| formula | space group | functional | result |
|---|---|---|---|
| ZrSnS4 | C2/m | DFT-LDA | unit cell volume (Z = 2) 257.8 Å³ |
| NiIr | R-3m | GGA-PBE | unit cell volume (hexagonal axes) 77.44 Å³; number of formula units Z 3 |
| Sc12MgNi6 | Im-3 | r²SCAN | unit cell volume 744.8 Å³; number of formula units Z 2 |
| ScWO4 | P2/c | r2SCAN+U | unit cell volume (Z = 2) 137.3 Å³ |
| Sr8As5I | I-4 | r2SCAN+rVV10 | unit cell volume 862.4 Å³; number of atoms in the cell 28 |
| BaSrBiInS5 | Cmc21 | SG4 | unit cell volume (36 atoms) 910.5 Å³ |
| Mg15Bi | P-6m2 | r²SCAN | unit cell volume 368.0 Å³; number of atoms in the cell 16 |
| AgAl3 | P2_1/m | DFT-LDA | unit cell volume (8 atoms) 126.9 Å³; volume per atom 15.87 Å³ |
| FeGa2Sn | P4_2/mnm | r²SCAN | unit cell volume 282.6 Å³; number of atoms in the cell 16 |
| MoSe2S2 | R-3 | r²SCAN | unit cell volume (hexagonal axes) 1095 Å³; number of atoms in the cell 45; volume per atom 24.34 Å³ |
| Th2Cu2Sn | Cmmm | r²SCAN | unit cell volume 229.4 Å³; number of atoms in the cell 10; volume per atom 22.94 Å³ |
| L12 Pt3In | - | r²SCAN | unit cell volume (4 atoms) 64.88 Å³ |
| Hf3GeO8 | I-42m | r²SCAN | unit cell volume 258.7 Å³; number of formula units Z 2 |
| TaNb2WP4 | R3m | GGA-PBE | unit cell volume (hexagonal axes) 395.0 Å³; number of atoms in the cell 24; volume per atom 16.46 Å³ |
| BaPr2CoS5 | I4/mcm | r²SCAN | unit cell volume (Z = 4) 852.8 Å³ |
| RbGeBr3 | Pna2_1 | r²SCAN | unit cell volume (Z = 4) 715.4 Å³ |